Calculated properties

## hexagonal SY<sub>2</sub> (No. 186), constrained to the Sc<sub>2</sub>S lattice
optB88-vdW results
calculated bandgap energy: 0.00 eV